Computed values

Crystal; Symmetry; Theory; Result
K2BaCr2O8; R-3m; r²SCAN; net magnetization 0.00 Bohr magnetons per atom
Mg(OH)2; Cm; vdW-DF-cx; calculated band gap 4.53 eV
Nb2VCN2; I4mm, tetragonal; LDA; calculated band gap 0.00 eV
In3NP2; P3m1, trigonal; GGA-PBEsol; "c44 28.02 GPa; Hill-averaged Poisson ratio 0.323; estimated Vickers hardness (empirical correlation) 4.682 GPa; vL (polycrystal) 4.722 km s⁻¹; shear sound speed (polycrystalline) 2.416 km s⁻¹; elastic-constant Debye temperature TD 288.0 K"